Within GGA-PBEsol, cubic Sc8Ag4Ga3Sn in Pm-3m, #221 is found to have a unit cell volume of 309.0 Å³ and a number of formula units Z of 1.
orthorhombic Cd3Hg2S2Te3 in Imm2, #44 was studied in HSE, where its unit cell volume equals 621.4 Å³, its number of formula units Z equals 2 and its volume per atom equals 31.07 Å³.
orthorhombic BaMgS2O7 in Ama2, #40 was studied in r²SCAN, where its unit cell volume equals 555.4 Å³ and its number of atoms in the cell equals 44.
tetragonal Sc2CuAl in P4/mmm, #123 was studied in r2SCAN+rVV10, where its unit cell volume (Z = 1) equals 72.32 Å³ and its volume per atom equals 18.08 Å³.